First-principles data

| crystal | symmetry | system | method | result |
|---|---|---|---|---|
| GeHf<sub>2</sub>Te<sub>3</sub> | P-3m1 | - | HLE17 | DOS within ~0.2 eV of E<sub>F</sub> 0.803 states/eV per atom |
| LaLuO3 | P-6m2 | - | PET-OMat-S+D3(BJ) (machine-learned potential) | bulk modulus B 108 GPa |
| NbBr<sub>5</sub> | P-1 | - | r2SCAN+rVV10 | energy spacing of the two uppermost valence bands 0.02 eV |
| PbAl<sub>2</sub>SiO<sub>6</sub> | C2/c | - | r²SCAN | ΔE<sub>hull</sub> 55 meV atom⁻¹; cohesion energy 5.96 eV per atom; ρ<sub>calc</sub> 4.67 g cm⁻³; formation energy per atom including spin-orbit coupling -2.755 eV per atom |
| WCo<sub>5</sub>Ga<sub>4</sub> | P4/mmm | - | r²SCAN | number of electrons in occupied 5d states per W atom 5.0; centroid of the occupied W 5d PDOS (E<sub>F</sub> = 0) -3.22 eV; number of electrons in occupied 3d states per Co atom 7.9; centroid of the occupied Co 3d PDOS (E<sub>F</sub> = 0) -2.29 eV; number of electrons in occupied 4s states per Ga atom 1.0; centroid of the occupied Ga 4s PDOS (E<sub>F</sub> = 0) -7.98 eV |
| alpha-Sr2VO4 | I4/mmm | Na substituting for Sr, 1 in 10 | r2SCAN+D3(BJ) | DOS within ~0.4 eV of E<sub>F</sub> 0.257 states/eV per atom; DOS spin polarization near E<sub>F</sub> 90.30 %; net magnetic moment of the simulation cell (spin only) 3.949 μ_B; largest atomic spin magnetic moment 0.724 μ_B |
| (010) Y<sub>4</sub>PdAu<sub>3</sub> surface | Pmm2 | Y<sub>2</sub>PdAu termination above Y<sub>2</sub>Au<sub>2</sub> | r²SCAN | electron work function 3.40 eV |
| LiCdBi | P6<sub>3</sub>mc | - | r2SCAN+D4 | net magnetic moment μ 0.00 μ_B/atom |
| Fr2In3 | I4/mmm | - | r²SCAN | Bader volume averaged over Fr sites 46.8 Å3; Bader volume averaged over In sites 39.2 Å3 |
| KOsH2Br8 | P-1 | - | HSE06 | calculated min. direct gap 1.62 eV |
| SrZn<sub>2</sub>GeSi | I4mm | - | r²SCAN | bulk modulus B 67 GPa |
| SrRuTeO<sub>6</sub> | P312 | Te<sub>i</sub><sup>×</sup> defect, calculated in a cell of 27 atoms | HSE06 | calculated width of the largest electronic gap close to E<sub>F</sub> 1.206 eV; calculated highest occupied to lowest unoccupied eigenvalue gap 1.206 eV; net magnetic moment of the simulation cell (spin only) 4 μ_B; largest atomic spin magnetic moment 1.282 μ_B |